formula & space group & system & functional & result \\
\hline
calcite CaCO3 & R-3c & at 300 K & DFT-r2SCAN & isochoric heat capacity 2.15 MJ/(m³ K); cubic forces at classical thermal displacements percent of harmonic 14 \\
MnP$_{4}$O$_{11}$ & P2$_{1}$/c & temperature: 300 K & r²SCAN+U & isochoric heat capacity 1.89 MJ/(m³ K) \\